At the Meep, on r2SCAN level, Pd5Cu2Ga (Pbam) shows a polarization contrast ratio of the wire grid at a wavelength of 193 nm of 15.0 dB and a transmittance of the wire-grid polarizer at 193 nm of 25 %.